We ran DFT (r2SCAN) on Hf2TiC2 (C2/m) and found that its elastic shear modulus is 132 GPa, its modulus of elasticity is 321 GPa, its lateral contraction ratio ν is 0.21, its ρ is 10.2 g cm⁻³, its hydrostatic bulk modulus is 187 GPa and its universal anisotropy index A^U is 0.08.